DFT results

r2SCAN meta-GGA run on Ag2HgGeTe4 in I-42m, no. 121, +1.5% (100) biaxial strain, out-of-plane dimension fixed (remark: without LO-TO splitting) finished: maximum zone-center phonon frequency (no LO-TO splitting) = 211 cm^-1
r2SCAN+rVV10 run on PSeCl in C2/m, no. 12 finished: calculated min. direct gap = 2.11 eV
r2SCAN meta-GGA run on Gd3NbO7 in Cmcm, no. 63 finished: niobium electric field gradient (Vzz) = 12.4 ×10²¹ V/m², niobium electric field gradient (EFG) asymmetry parameter = 0.43, unsigned quadrupole coupling constant (QCC) of Nb = 96.3 MHz, highest Nb NQR frequency = 15.8 MHz
r2SCAN shifted to the HSE06 gap run on AgCrHfS4 in P2, no. 3 finished: 589 nm index of refraction with vibration direction nearly normal to (001) = 3.11, refractive index n along [010] at λ = 589 nm = 3.33, RI at 589 nm (vibration direction 10° from a) = 3.58